Q: What does PBEsol give for Zr4Al5B3 in P-6m2, No. 187?
A: The volume of the unit cell (12 atoms) is 179.1 Å³ and the volume per atom is 14.92 Å³.

Q: What does PBEsol give for AgAu4Pd in P-6m2, No. 187?
A: The unit cell volume (Z = 1) is 101.9 Å³.

Task: estimate the r2SCAN+U result for LiCuO2 in P2_1/c, No. 14.
Answer: volume of the conventional unit cell 143.0 Å³, number of atoms in the cell 16 and volume per atom 8.940 Å³

Q: What does PBEsol give for Ga2AsSb in P3m1 (remark: doubtful)?
A: The conventional cell volume (4 atoms) is 102.4 Å³ and the volume per atom is 25.59 Å³.

Q: What does AM05 give for CuSO4 in I-4, No. 82?
A: The cell volume is 156.1 Å³ and the number of atoms in the cell is 12.

Task: estimate the r²SCAN result for Zn3SSe2 in Cc, No. 9.
Answer: unit-cell volume (24 atoms) 518.9 Å³ and volume per atom 21.62 Å³

Q: What does r2SCAN+U give for Ba2Ni3O8 in C2/m, No. 12?
A: The volume of the unit cell (Z = 2) is 339.8 Å³ and the volume per atom is 13.07 Å³.

Q: What does SevenNet-l3i5 (machine-learned potential) give for BaSn in Cmcm, No. 63?
A: The unit-cell volume is 325.8 Å³, the number of formula units Z is 4 and the volume per atom is 40.72 Å³.

Task: estimate the PBEsol result for TaMoSi2 in R-3m.
Answer: cell volume V (hexagonal axes, Z = 3) 191.6 Å³

Task: estimate the r²SCAN result for ScAu3 in I4/mmm, No. 139.
Answer: unit cell volume (8 atoms) 143.7 Å³

Q: What does SevenNet-l3i5 (machine-learned potential) give for Y6SiGe5 in C2?
A: The volume of the unit cell (24 atoms) is 546.9 Å³.

Task: estimate the MACE-MPA-0 (machine-learned potential) result for Y2Sc2O in P4/mmm, No. 123.
Answer: cell volume V (5 atoms) 109.5 Å³

Q: What does LDA give for VTe2 in R3m?
A: The unit cell volume (hexagonal axes, 9 atoms) is 207.8 Å³.

Q: What does vdW-DF-C09 give for Sr2Zn4AlGaGe2 in Amm2, No. 38?
A: The volume of the conventional unit cell is 395.8 Å³ and the number of formula units Z is 2.

Q: What does r²SCAN give for InAlN2 in P3m1, No. 156?
A: The unit cell volume is 51.74 Å³, the number of formula units Z is 1 and the volume per atom is 12.94 Å³.

Task: estimate the PBEsol result for Fe2Sc4SiGe3 in Cm.
Answer: cell volume V 325.7 Å³, number of formula units Z 2 and volume per atom 16.29 Å³